Mn2FeZn (space group F-43m, cubic); r²SCAN (remark: another spin order may be lower); total magnetic moment 10.06 μB per formula unit
K2Zn3Bi3 (space group P6_3/mcm, hexagonal); r2SCAN+rVV10; total magnetic moment 0.37 μB per formula unit
Ti2V9O12 (space group C2, monoclinic); r2SCAN+U (remark: the magnetic order is undecided); total magnetic moment 0.00 μB per formula unit
Lu2AgCuSe4 (space group P2/m); r2SCAN+rVV10; total magnetic moment 0.00 μB per formula unit
sodium trichloride (NaCl3) (space group Pnma, orthorhombic); r2SCAN+rVV10; total magnetic moment 0.00 μB per formula unit
Li4TiS4 (space group P-43m); HSEsol; total magnetic moment 0.00 μB per formula unit
Mn7CrCo4Ge4 (space group P-43m, cubic); GGA-PBEsol (remark: doubtful; another spin order may be lower); total magnetic moment 11.01 μB per formula unit
MnIn2Al6 (space group P-62c); LDA (remark: another spin order may be lower); total magnetic moment 2.70 μB per formula unit